Task: estimate the DFT-r2SCAN result for CrPd6Au [P4/mmm].
Answer: nearest-neighbour Cr–Pd distance 2.72 angstrom, minimum Pd–Pd interatomic distance 2.72 angstrom and nearest-neighbour Pd–Au distance 2.78 angstrom

Task: estimate the DFT-r2SCAN result for orthorhombic Y3RhPt2 [Cmmm, orthorhombic].
Answer: nearest-neighbour Y–Rh distance 2.95 angstrom and nearest-neighbour Y–Pt distance 2.99 angstrom

Task: estimate the DFT-r2SCAN result for orthorhombic Na2NpTeO7 [Ama2, orthorhombic].
Answer: nearest-neighbour Np–O distance 1.82 angstrom, nearest-neighbour Te–O distance 1.89 angstrom and nearest-neighbour Na–O distance 2.33 angstrom

Q: What does r2SCAN+U give for orthorhombic CuPd3O6 [Cmmm, orthorhombic]?
A: The nearest-neighbour Pd–O distance is 1.94 angstrom and the nearest-neighbour Cu–O distance is 2.10 angstrom.